Task: estimate the SevenNet-0 (machine-learned potential) result for AlAs.
Answer: cell volume V 188.0 Å³, number of atoms in the cell 8 and volume per atom 23.50 Å³

Q: What does PET-OMat-S (machine-learned potential) give for ordered Ge₀.₇₅Sn₀.₂₅C (Pm, #6)?
A: The cell volume V is 118.6 Å³ and the number of atoms in the cell is 8.

Q: What does r2SCAN+rVV10 give for SnSc₂Sb (Cmcm, #63)?
A: The cell volume V is 390.1 Å³, the number of atoms in the cell is 16 and the volume per atom is 24.38 Å³.

Task: estimate the DFT-PBE result for Ag (Fm-3m).
Answer: cell volume V 71.32 Å³ and number of atoms in the cell 4